According to r2SCAN+rVV10 with HSE06 band edges, Tm vacancy in CsTmZnTe3 [Cmcm] (remark: further charges may be stable; 4f levels left out) has a transition level above valence band (+1/-1) of 0.52 eV, a transition level below conduction band (+1/-1) of 1.57 eV, a transition level above valence band (-2/-3) of 1.16 eV and a transition level below conduction band (-2/-3) of 0.93 eV.

According to r2SCAN shifted to the HSE06 gap, Rb3Co(CN)6 [P2_1/c, monoclinic] has a refractive index at long wavelengths of 1.58, an electronic permittivity of 2.49, a refractive index at 589 nm of 1.59, a birefringence at long wavelengths of 0.016, a birefringence at 589 nm of 0.017 and a Abbe number of 53.

At the r²SCAN level, La6AuGa [I4/mmm, tetragonal] shows an electrons per atom (filled shells, La 5d) of 2.3, a band centre from the Fermi level (filled shells, La 5d) of -1.16 eV, an electrons per atom (filled shells, La 4f) of 0.1, a band centre from the Fermi level (filled shells, La 4f) of -0.83 eV, an electrons per atom (filled shells, Au 5d) of 9.6 and a band centre from the Fermi level (filled shells, Au 5d) of -4.68 eV.

At the r2SCAN+rVV10 level, C8H8Br2N2OSTe [P-1, triclinic] shows an energy above hull of 396 meV/atom, a cohesive energy of 4.41 eV/atom, a density of 2.68 g/cm³ and a formation energy with spin-orbit coupling of -0.006 eV/atom.

According to r²SCAN, Li3P11 [Cm] has a mean Bader basin volume (Li) of 4.0 Å³ and a mean Bader basin volume (P) of 25.2 Å³.

At the rev-vdW-DF2 level, Mo2RhPt [Cmmm, orthorhombic] shows a volume of 15 Å³/atom.

According to r²SCAN, Ni5Ge2 [C2/c, monoclinic] has a mean Bader charge (Ni) of -0.06 e and a mean Bader charge (Ge) of 0.16 e.

According to r2SCAN+U, Na3MnCr3O8 [R-3m] has a distance to the next valence band of its spin of 0.05 eV.